First-principles data

According to HSE06+SOC, tetragonal NbO2 (niobium dioxide) (I4_1/a) has a undoped Seebeck coefficient (a, 900 K) of -751 μV/K and a undoped Seebeck coefficient (c, 900 K) of -204 μV/K.

According to HSE06+SOC, SrCuAs (P63/mmc) has a undoped Seebeck coefficient (300 K) of 420 μV/K, a undoped Seebeck coefficient (600 K) of 198 μV/K and a undoped Seebeck coefficient (900 K) of 140 μV/K.

At the r²SCAN+SOC level, monoclinic Bi2O2Se3Sr2 (C2/m) (remark: The undoped crystal's own electrons and holes change the coefficient by 10 μV/K or more up to 10¹⁸ per cm³ at 900 K, and the second set's often at heavier doping and lower temperature too. Those values hang on the gap, and on giving electrons and holes the same relaxation time. r2SCAN usually makes a gap too narrow. HSE06 gives these bands a gap of 1.24 eV) shows a undoped Seebeck coefficient (600 K) of 140 μV/K and a undoped Seebeck coefficient (900 K) of 132 μV/K.

At the HSE06+SOC level, tetragonal BN3Sr3 (P4/mmm) shows a undoped Seebeck coefficient (a, 900 K) of -23 μV/K and a undoped Seebeck coefficient (c, 900 K) of -835 μV/K.